Computed values

formula, space group, theory, remark, result
monoclinic BiMgO3, P21/c, r2SCAN meta-GGA, has imaginary modes, most negative vibrational frequency of the lattice -73 1/cm; maximum phonon frequency 658 1/cm; frequency of the uppermost LO branch as q → 0 641 1/cm
trigonal Pb3Ga3SbSi2O14, P321, r2SCAN meta-GGA, has imaginary modes, most negative vibrational frequency of the lattice -32 1/cm; maximum phonon frequency 1013 1/cm; frequency of the uppermost LO branch as q → 0 1006 1/cm
tetragonal CaAgCu2F8, I-4, r2SCAN meta-GGA, has imaginary modes, most negative vibrational frequency of the lattice -73 1/cm
monoclinic Ag2Rh2TiS6, C2/m, r2SCAN meta-GGA, has imaginary modes, most negative vibrational frequency of the lattice -174 1/cm; maximum phonon frequency 349 1/cm; frequency of the uppermost LO branch as q → 0 349 1/cm
rhombohedral cesium germanium iodide, R3m, r2SCAN+rVV10, has imaginary modes, most negative vibrational frequency of the lattice -8 1/cm; maximum phonon frequency 171 1/cm; frequency of the uppermost LO branch as q → 0 169 1/cm
monoclinic AsSe2, C2/m, r2SCAN+rVV10, has imaginary modes, most negative vibrational frequency of the lattice -76 1/cm; maximum phonon frequency 283 1/cm; frequency of the uppermost LO branch as q → 0 280 1/cm
cubic Cs3CeF6, Fm-3m, r2SCAN+U, has imaginary modes, most negative vibrational frequency of the lattice -93 1/cm; maximum phonon frequency 472 1/cm
α-tin tungstate, -, r2SCAN meta-GGA, has imaginary modes, most negative vibrational frequency of the lattice -10 1/cm; maximum phonon frequency 974 1/cm